KRbPo (#119) | PET-MAD-S 1.6 (machine-learned potential) | unit cell volume: 309.4 Å³ | number of atoms in the cell: 6
hexagonal rhenium diboride | r2SCAN+rVV10 | cell volume (6 atoms): 54.24 Å³ | volume per atom: 9.040 Å³
ZnCdSSe (#160) | DFT (PBEsol) | unit cell volume (hexagonal axes): 1126 Å³ | number of formula units Z: 12
PbGaHf6 (#200) | MACE-MPA-0 (machine-learned potential) | cell volume (Z = 1): 170.6 Å³
Cu2Pd8Se (#71) | r2SCAN meta-GGA | unit cell volume (Z = 2): 330.2 Å³
AlScMg3N4 (#15) | r2SCAN meta-GGA | unit cell volume (144 atoms): 1679 Å³ | volume per atom: 11.66 Å³
CrV2N (#194) | DFT (PBEsol) | volume of the unit cell: 85.24 Å³ | number of formula units Z: 2
Cu5Si2S (#63) | r2SCAN meta-GGA | cell volume: 2197 Å³ | number of atoms in the cell: 160
MoAs2 (Cmc21) | DFT (PBEsol) | volume of the unit cell (Z = 4): 200.3 Å³
Al3Cu (#139) | r2SCAN meta-GGA | unit cell volume (Z = 2): 117.5 Å³
CuPtO3 (Cmmm) | MACE-MPA-0 (machine-learned potential) | volume of the conventional unit cell (20 atoms): 222.3 Å³ | volume per atom: 11.12 Å³
SnN2 (Pa-3) | PET-MAD-S 1.6 (machine-learned potential) | cell volume V: 131.3 Å³ | number of formula units Z: 4
W6PdIr (Pm-3) | LAK | cell volume V (Z = 1): 126.7 Å³
Pb4Te3Se (R3m) | DFT (PBE) | unit cell volume (hexagonal axes): 841.5 Å³ | number of formula units Z: 3
InBaAs (#62) | r2SCAN+rVV10 | unit-cell volume (12 atoms): 379.8 Å³
In2B5P7 (#160) | DFT (PBE) | volume of the unit cell (hexagonal axes, 42 atoms): 650.7 Å³ | volume per atom: 15.49 Å³